Calculated properties

formula, space group, theory, remark, magnetic moment [μB/formula unit]
lutetium trihydroxide, P6_3, r2SCAN+D4, -, 0.00
Cu2MoBr6, R-3, r2SCAN+rVV10, -, 2.00
La2NiO4, Fmmm, r²SCAN, -, 0.00
TaRuSb, F-43m, r2SCAN+rVV10, -, 0.00
Ac4FeAl3O12, Im-3m, r2SCAN+U, -, 0.00
AuInSe2, I-42m, r²SCAN, -, 0.00
FeCo2Pt, P4mm, r²SCAN, another spin order may be lower, 6.98
MnAuF3, P1, r2SCAN+U, the magnetic order is undecided, 4.07
Ni3PdAg, C2/c, BLYP, another spin order may be lower, 1.86
Al2TiN3, P-3m1, r²SCAN, -, 0.00
CaFe2Si4O12, C2, r2SCAN+U, -, 0.00
ErTaO4, C2/c, r²SCAN, 4f moments left out, 0.00